First-principles data

Crystal  Symmetry  Case  Theory  Result
Ta₂Si  #140  -  DFT-r2SCAN  ρλ product along [001] 15.05 10⁻¹⁶ Ω m²
rock-salt HfC  -  uniaxially strained by +3% along [001]  DFT-r2SCAN  ρλ product along [001] 28.90 10⁻¹⁶ Ω m²; elastic strain energy 14.99 meV/atom; stress along the uniaxial loading direction (positive for tension) 12.29 GPa
AlB2-type HfB₂  #191  at 5 GPa  DFT-PBE  ρλ product along [001] 22.53 10⁻¹⁶ Ω m²
OsO₂  #136  at 15 GPa  DFT-PBEsol  ρλ product along [001] 15.66 10⁻¹⁶ Ω m²
Ga₂Al₂Sr  #164  -  DFT-PBEsol  ρλ product along [001] 19.40 10⁻¹⁶ Ω m²
RhO₂  #136  -  DFT-r2SCAN  ρλ product along [001] 12.59 10⁻¹⁶ Ω m²
Ti₂ZrC₃  #164  -  DFT-PBEsol  ρλ product along [001] 22.16 10⁻¹⁶ Ω m²
TiTa₂CN₂  #187  -  DFT-r2SCAN  ρλ product along [001] 13.99 10⁻¹⁶ Ω m²
ZrNb₂C₃  #164  -  DFT-r2SCAN  ρλ product along [001] 12.80 10⁻¹⁶ Ω m²
VTaTiC₃  #107  constrained to the TiTaNbC₃ lattice  DFT-PBEsol  ρλ product along [001] 8.689 10⁻¹⁶ Ω m²
delta-Ni₂Al₃  -  at 4 GPa  DFT-r2SCAN  ρλ product along [001] 20.72 10⁻¹⁶ Ω m²
hexagonal TiB₂  -  at 3 GPa  DFT-r2SCAN  ρλ product along [001] 27.57 10⁻¹⁶ Ω m²
ZnNaSb  #129  (001) biaxial strain, ε = +2%  DFT-PBEsol  ρλ product along [001] 298.7 10⁻¹⁶ Ω m²; elastic strain energy 4.232 meV/atom; average in-plane normal stress (+ tensile, − compressive) 1.297 GPa
TiZrN₂  #123  1/1 superlattice  DFT-r2SCAN  ρλ product along [001] 6.341 10⁻¹⁶ Ω m²
HfN  #194  constrained to the NbN lattice  DFT-PBEsol  ρλ product along [001] 5.103 10⁻¹⁶ Ω m²
CuIr  P4/mmm  -  optB86b-vdW  ρλ product along [001] 5.665 10⁻¹⁶ Ω m²; VRH Poisson's ratio 0.360; polycrystalline longitudinal sound velocity 4.592 km s⁻¹; transverse sound velocity vt of the polycrystalline aggregate 2.150 km s⁻¹; Debye characteristic temperature from elastic data 304.6 K